First-principles data

Ni₄RuV (Cmcm) by r2SCAN -> ratio of absorption cross-section to particle volume for a small sphere suspended in water at wavelengths of 400 to 700 nm 8.0 μm²/μm³, ratio of absorption cross-section to particle volume for a small sphere suspended in water at wavelengths of 700 to 1350 nm 2.3 μm²/μm³
YRhIn2 (Cmcm) by r2SCAN -> ratio of absorption cross-section to particle volume for a small sphere suspended in water at wavelengths of 400 to 700 nm 16 μm²/μm³, ratio of absorption cross-section to particle volume for a small sphere suspended in water at wavelengths of 700 to 1350 nm 6.6 μm²/μm³
AuIn₂Ni (P-3m1) by r2SCAN -> ratio of absorption cross-section to particle volume for a small sphere suspended in water at wavelengths of 400 to 700 nm 16 μm²/μm³, ratio of absorption cross-section to particle volume for a small sphere suspended in water at wavelengths of 700 to 1350 nm 4.3 μm²/μm³
CrFeNbV (F-43m) by r2SCAN -> ratio of absorption cross-section to particle volume for a small sphere suspended in water at wavelengths of 400 to 700 nm 11 μm²/μm³, ratio of absorption cross-section to particle volume for a small sphere suspended in water at wavelengths of 700 to 1350 nm 4.1 μm²/μm³
Sc3NiRh (P21/m) by r2SCAN -> ratio of absorption cross-section to particle volume for a small sphere suspended in water at wavelengths of 400 to 700 nm 16 μm²/μm³, ratio of absorption cross-section to particle volume for a small sphere suspended in water at wavelengths of 700 to 1350 nm 5.7 μm²/μm³
SrLa2YS4 (P2/m) by r2SCAN -> ratio of absorption cross-section to particle volume for a small sphere suspended in water at wavelengths of 400 to 700 nm 34 μm²/μm³, ratio of absorption cross-section to particle volume for a small sphere suspended in water at wavelengths of 700 to 1350 nm 24 μm²/μm³
Au₇Ga₄Y₃ (C2/m) by r2SCAN -> ratio of absorption cross-section to particle volume for a small sphere suspended in water at wavelengths of 400 to 700 nm 19 μm²/μm³, ratio of absorption cross-section to particle volume for a small sphere suspended in water at wavelengths of 700 to 1350 nm 5.0 μm²/μm³
SrNi5Ge2 (Immm) by r2SCAN -> ratio of absorption cross-section to particle volume for a small sphere suspended in water at wavelengths of 400 to 700 nm 23 μm²/μm³, ratio of absorption cross-section to particle volume for a small sphere suspended in water at wavelengths of 700 to 1350 nm 4.7 μm²/μm³